Compound & Space group & System & Method & avg. E_bind per interstitial Li atom [eV] & Average Li insertion potential vs. Li metal [V] & ΔV/V0 on Li insertion [%] & Number of Li atoms inserted per formula unit & Energy above competing phases after full Li insertion [meV/atom] \\
\hline
monoclinic V2O5 & C2/m & element: Li & r2SCAN meta-GGA & 3.74 & 3.74 & 0.4 & 0.5 & 19 \\